Simulation summary

YPt3Al2 (space group P63/mmc) by r2SCAN -> bulk modulus B0 153 GPa
Ba2C2Rh (space group P-3m1) by r2SCAN -> bulk modulus B0 62 GPa
CdP2Si chalcopyrite, -0.8% [110] uniaxial strain by GW (G₀W₀@r2SCAN) -> theoretical minimum direct band gap 2.065 eV; vs lab value: unstrained CdP2Si (chalcopyrite, I-42d): smallest direct gap 2.75 eV (300 K, A, B, C transitions unresolved, electroreflectance)
C4H12F4O2S2Sn2 (space group P-1), under 4.5 GPa by HSE06+D3(BJ) -> theoretical minimum direct band gap 5.244 eV